PET-OMat-S (machine-learned potential) run on tetragonal NiCoZrSi2 (I-4m2, no. 119) finished: cell volume = 136.5 Å³, number of formula units Z = 2, volume per atom = 13.65 Å³
SevenNet-l3i5+D3(BJ) (machine-learned potential) run on monoclinic C2H8CdI2N4S2 (P2_1/c, no. 14) finished: volume of the unit cell = 1153 Å³, number of atoms in the cell = 76
r2SCAN+SOC run on orthorhombic Mo4C3 (Cmmm, no. 65) finished: unit cell volume (14 atoms) = 156.2 Å³
AM05 run on tetragonal Sn3Ge (I-42d, no. 122) finished: conventional cell volume = 405.0 Å³, number of formula units Z = 4, volume per atom = 25.31 Å³
HSE06 run on CeFeGe2 (Cmcm) finished: cell volume = 282.1 Å³, number of atoms in the cell = 16
r2SCAN+rVV10 run on tetragonal BeKAs (P4/nmm, no. 129) finished: conventional cell volume = 125.0 Å³, number of atoms in the cell = 6
PET-OMat-S+D3(BJ) (machine-learned potential) run on triclinic ScPS4 (scandium thiophosphate) (P-1, no. 2) finished: unit cell volume = 254.0 Å³, number of formula units Z = 2, volume per atom = 21.17 Å³
PBEsol run on rhombohedral GeSi9 (R3m, no. 160) finished: unit cell volume (hexagonal axes) = 609.0 Å³, number of formula units Z = 3, volume per atom = 20.30 Å³